Calculated properties

crystal & functional & result \\
\hline
NbTe4(110) [P4/mcc]/Nb2Se(100) [C2/m] & r2SCAN+rVV10 & work of separation per unit area 1.30 J/m2; shortest nearest-neighbor distance across the interface 2.77 Å; ΔΦ (film relative to the substrate) -0.05 eV \\
LaH2 on ZnO(10-10) & r2SCAN meta-GGA & interface energy E_int -2.49 J/m2 \\